Task: estimate the r²SCAN result for the chromium carbide Cr7C5 in Cmcm, orthorhombic.
Answer: maximum local magnetic moment 1.99 μB, μ_0M_s 0.00 T and modulus of the electron spin polarization P(EF) 0.00 %

Task: estimate the r²SCAN result for intermetallic VRuPt2 in Pmmn, orthorhombic.
Answer: DOS at EF with SOC 0.63 per eV per atom and cohesive energy with SOC 5.67 eV per atom

Task: estimate the r²SCAN result for the lithium titanium phosphide Li5TiP3 in C2/c, monoclinic.
Answer: mean Bader charge on lithium atoms 0.86 e, mean Bader charge on titanium atoms 1.57 e and mean Bader charge on phosphorus atoms -1.96 e

Task: estimate the GW (G0W0@r²SCAN) result for the potassium cobalt selenide KCo2Se2 in I4/mmm, tetragonal.
Answer: theoretical Eg^dir 0.66 eV, theoretical energy gap including spin-orbit interaction 0.58 eV, quasiparticle renormalization factor Z at the VBM 0.58 and Z(CBM) 0.65

Task: estimate the rVV10 result for a sheet of SnO in Pca21 (1 layer).
Answer: cleavage energy 0.40 J m⁻²

Q: What does r²SCAN+rVV10 give for C16H14N2O2 in P-1, triclinic?
A: The heat of formation is -0.10 eV per atom.

Q: What does r²SCAN give for CuPSe2Y4 in P2/m, monoclinic?
A: The absorption cross section per particle volume (C_abs/V) for a small sphere immersed in water, 400 to 700 nm is 18 μm²/μm³ and the absorption cross section per particle volume (C_abs/V) for a small sphere immersed in water, 700 to 1350 nm is 14 μm²/μm³.

Q: What does r²SCAN give for Pd3Cu2Zn in P-3m1?
A: The compression modulus is 170 GPa.